DFT results

r2SCAN with spin–orbit coupling predicts that electrons in CdC4N2H4Cl2 in C2/m has a thermopower at 600 K for a doping level of 1e+18 cm⁻³ of -666 μV/K, a thermopower at 600 K for a doping level of 1e+19 cm⁻³ of -468 μV/K, a thermopower at 600 K for a doping level of 1e+20 cm⁻³ of -273 μV/K and a thermopower at 600 K for a doping level of 1e+21 cm⁻³ of -99 μV/K. DFT (r2SCAN) predicts that orthorhombic SrCaCuGe3 in Fmmm, no. 69 has a shear modulus of 45.6 GPa, a tensile modulus of 109 GPa, a Poisson's ratio σ of 0.20, a density of 4.99 g/cm3, a bulk modulus of 58.3 GPa and a Ranganathan–Ostoja-Starzewski anisotropy index of 0.58. rVV10 predicts that a sheet of rhombohedral titanium monofluoride (TiF) in R-3m, no. 166 (N = 2 layers) has a cleavage energy of 0.37 J m-2. hybrid DFT (HSE06) gives cubic Ca6TaO8 in Fm-3m, no. 225 a calculated electronic band gap of 0.00 eV. r2SCAN+rVV10 gives a-Al0.48Hf0.26Ba0.16Si0.1O1.6 (remark: a learned potential made the glass) a density of 5.324 g/cm3, a tensile modulus of 104.151 GPa, an average coordination number of the cations of 5.465, a mean bond length of 2.139 angstrom and an energy of formation ΔEf of -3.358 eV per atom. hybrid DFT (HSE06) predicts that the Ru_Ge defect in a-Ge–O (33.3 at.% Ge and 66.7 at.% O) (arithmetic mean over sites) (remark: this method failed its lab check; a learned potential made the glass) has a trap level Et − Ev (+2/+1) of 0.84 eV, a trap depth Ec − Et (+2/+1) of 4.38 eV, a trap level Et − Ev (+1/0) of 2.32 eV, a trap depth Ec − Et (+1/0) of 2.90 eV, a trap level Et − Ev (0/−1) of 3.99 eV and a trap depth Ec − Et (0/−1) of 1.24 eV. r2SCAN with HSE06 band edges predicts that the Sr_i defect in delta′-strontium metasilicate in P21/c, no. 14 (remark: further charges may be stable) has a trap level Et − Ev (+2/+1) of 4.88 eV, a trap depth Ec − Et (+2/+1) of 1.62 eV, a trap level Et − Ev (+1/0) of 4.88 eV and a trap depth Ec − Et (+1/0) of 1.62 eV. DFT (r2SCAN) predicts that Fe5Pd6Pt in Immm has a V/N of 14.0 Å³/atom.